Calculated properties

formula & symmetry & theory & remark & result \\
\hline
Hg2SSe & R-3m & PBE & - & volume of the conventional unit cell (hexagonal axes, 12 atoms) 276.8 Å³ \\
Ta2Ge & No. 139 & r²SCAN & - & volume of the conventional unit cell (Z = 2) 101.9 Å³ \\
YNaPb2S4 & No. 10 & HSE06 & - & volume of the conventional unit cell 195.0 Å³; number of atoms in the cell 8 \\
Hf2Zr3Al & R32 & PBEsol & - & volume of the conventional unit cell (hexagonal axes) 378.8 Å³; number of atoms in the cell 18 \\
PdCuSn2 & No. 164 & PBEsol & - & volume of the conventional unit cell (Z = 1) 75.96 Å³ \\
Ni6Ag2SnPb11 & No. 6 & r²SCAN & - & volume of the conventional unit cell (20 atoms) 447.1 Å³ \\
Al3GaSn4Te4 & No. 6 & r2SCAN+D3(BJ) & - & volume of the conventional unit cell 389.4 Å³; number of atoms in the cell 12 \\
CsAlF4 (caesium tetrafluoroaluminate) & No. 123 & LDA & - & volume of the conventional unit cell 85.14 Å³; number of formula units Z 1 \\
FePdF6 & No. 148 & r2SCAN+U & - & volume of the conventional unit cell (hexagonal axes, 24 atoms) 302.6 Å³ \\
alpha-rubidium azide & - & LDA & - & volume of the conventional unit cell (Z = 4) 267.9 Å³ \\
GaAl4P2Sb2As & No. 5 & MACE-MPA-0 (machine-learned potential) & - & volume of the conventional unit cell 979.9 Å³; number of formula units Z 4; volume per atom 24.50 Å³ \\
LiAsSe2 & No. 12 & MACE-MPA-0 (machine-learned potential) & - & volume of the conventional unit cell 373.9 Å³; number of formula units Z 4 \\
Cs8S11 & No. 6 & r2SCAN+rVV10 & - & volume of the conventional unit cell 655.7 Å³; number of atoms in the cell 19 \\
NaTlSe & No. 156 & r2SCAN+rVV10 & - & volume of the conventional unit cell (3 atoms) 86.58 Å³ \\
Cs2Cu3Au3S4 & No. 164 & r2SCAN+rVV10 & - & volume of the conventional unit cell 649.0 Å³; number of atoms in the cell 24 \\
VCrMn & No. 99 & r²SCAN & - & volume of the conventional unit cell (6 atoms) 79.08 Å³ \\
SrBeAsH & No. 156 & PBEsol & - & volume of the conventional unit cell (4 atoms) 63.01 Å³ \\
YGaO3 & No. 155 & r²SCAN & - & volume of the conventional unit cell (hexagonal axes, Z = 6) 361.0 Å³ \\
V2Ni3 & No. 63 & PBEsol & - & volume of the conventional unit cell 226.1 Å³; number of formula units Z 4; volume per atom 11.30 Å³ \\
GeBi2Sb2Te7 & No. 164 & LDA & - & volume of the conventional unit cell (Z = 1) 367.4 Å³; volume per atom 30.62 Å³ \\
FeCuSi & No. 194 & rev-vdW-DF2 & not the ground state & volume of the conventional unit cell 68.15 Å³; number of atoms in the cell 6; volume per atom 11.36 Å³ \\
NbF4 (niobium(IV) fluoride) & No. 139 & optPBE-vdW & - & volume of the conventional unit cell 137.0 Å³; number of atoms in the cell 10; volume per atom 13.70 Å³ \\
CaYCo2Ge2 & No. 164 & HSEsol & - & volume of the conventional unit cell 108.4 Å³; number of formula units Z 1 \\
Sc4Se3Te3 & P2/m & PBE+D3(BJ) & - & volume of the conventional unit cell 257.4 Å³; number of formula units Z 1; volume per atom 25.74 Å³ \\